Simulation summary

Task: estimate the r²SCAN result for AlAcGe(112) (#74).
Answer: WF 3.63 eV

Task: estimate the r²SCAN result for AuLa(010) (#63).
Answer: WF 2.72 eV

Q: What does r²SCAN give for AuNd₂Si₃(100) (#44)?
A: The WF is 3.38 eV.

Task: estimate the r2SCAN+SOC result for PtZrGe₂(010) (#31) (18.6 Å thick layer).
Answer: WF 3.79 eV